Simulation summary

trigonal W₂CrTe₄Se₂ (space group No. 156), NM calculation by rev-vdW-DF2 (remark: doubtful: the cells may differ in a second way, such as a distortion that only some of them made, so their differences needn't come from the stated change) => energy relative to the ferromagnetic start -49.92 meV per Cr atom
orthorhombic AgCrF₅ (space group No. 71), NM calculation by GGA-PBEsol => energy relative to the ferromagnetic start 789.5 meV per Cr atom